At the r2SCAN level, orthorhombic Ir2 La1 Si4 (space group Pnma, #62) shows an electrons per atom (filled shells, La 5d) of 2.6, a band centre from the Fermi level (filled shells, La 5d) of -3.71 eV, an electrons per atom (filled shells, La 4f) of 0.3, a band centre from the Fermi level (filled shells, La 4f) of -2.32 eV, an electrons per atom (filled shells, Ir 5d) of 8.0 and a band centre from the Fermi level (filled shells, Ir 5d) of -3.65 eV.

According to r²SCAN with HSE06 band edges, Se vacancy in LaBiCu2O2Se2 (space group P4mm) (site 1a at 0 0 0.48) (remark: further charges may be stable) has a transition level above valence band (+2/0) of 0.67 eV and a transition level below conduction band (+2/0) of 0.34 eV.

According to MGGAC, orthorhombic Ba2 O3 Zn1 (space group Immm, #71) (+2% uniaxial strain along [100], other dimensions held) (remark: doubtful) has a hole mass (harmonic mean over directions) of 1.706 m_e.

According to r2SCAN, WO3 (space group P212121) has an elastic constant (C44) of 56.9 GPa, an elastic constant (C55) of 63.5 GPa and an elastic constant (C66) of 48.3 GPa.

At the r²SCAN+rVV10 level, triclinic C18H16CoN6O2S2 (space group P-1, #2) shows a site moments (Co) of 2.54 μB.

According to r²SCAN+rVV10 shifted to the HSE06 gap, Na3Pb2USe6 (space group C2/m) has a refractive index at 589 nm (perpendicular to the ab plane) of 2.81, a refractive index at 589 nm (along b) of 3.21 and a refractive index at 589 nm (along a) of 3.27.

According to r²SCAN+rVV10, triclinic Ag2 Al1 Sb1 Se4 (space group P1, #1) has a formation energy of -0.4 eV/atom.

At the r2SCAN level, Sr substituting for Ba in Ba2Sc2O5 (space group Pbam) (1 in 8) shows a lattice constant a of 5.949 Å, a lattice constant b of 11.75 Å, a lattice constant c of 3.988 Å, a mean distance from the doped site to its 8 nearest neighbours of 2.774 Å and a change in volume per atom of -0.997 %.